Calculated properties

| crystal | space group | method | result |
|---|---|---|---|
| ordered In0.5Al0.5As0.5P0.5 | Cm | PET-OMAD-S (machine-learned potential) | unit cell volume 577.0 Å³; number of atoms in the cell 24 |
| Ta2VC2 | R3m | r2SCAN | unit cell volume (hexagonal axes) 178.7 Å³; number of formula units Z 3; volume per atom 11.91 Å³ |
| Ge3Si | P-6m2 | PBEsol | unit cell volume 176.0 Å³; number of formula units Z 2 |
| Ca3N4 | P-1 | r2SCAN | unit-cell volume (14 atoms) 215.5 Å³; volume per atom 15.39 Å³ |
| Ag4CdFe2SnO8 | C2/m | r2SCAN | volume of the unit cell 436.2 Å³; number of formula units Z 2 |
| TaCoSi | F-43m | PBEsol | volume of the conventional unit cell (12 atoms) 173.2 Å³ |
| Mn3CrCo4Ge4 | C2/m | PET-OMat-S (machine-learned potential) | cell volume 295.4 Å³; number of formula units Z 2; volume per atom 12.31 Å³ |
| MgCdS2 | R3m | PBEsol | unit-cell volume (hexagonal axes, 12 atoms) 283.7 Å³; volume per atom 23.64 Å³ |
| CaRh2Zn2B | P4/mmm | TPSS | unit cell volume 95.00 Å³; number of atoms in the cell 6 |
| CePt | Cmcm | r2SCAN+D4 | volume of the unit cell (8 atoms) 190.7 Å³ |
| ordered MoS1.5Se0.5 | Cm | rev-vdW-DF2 | volume of the conventional unit cell 221.7 Å³; number of atoms in the cell 12 |
| zinc-blende SnS | - | rVV10 | cell volume (Z = 4) 277.4 Å³ |
| Y8Bi3SbS6 | P-6m2 | PBEsol | conventional cell volume 485.6 Å³; number of atoms in the cell 18; volume per atom 26.98 Å³ |
| Pt5Au | Cmmm | SevenNet-l3i5 (machine-learned potential) | cell volume 193.0 Å³; number of atoms in the cell 12 |
| ordered Al0.5In0.5P0.25As0.5Sb0.25 | Pmm2 | revTPSS | unit cell volume 210.9 Å³; number of atoms in the cell 8; volume per atom 26.36 Å³ |
| Cd3As2 | P42/nmc | r2SCAN+rVV10 | unit cell volume (10 atoms) 253.9 Å³; volume per atom 25.39 Å³ |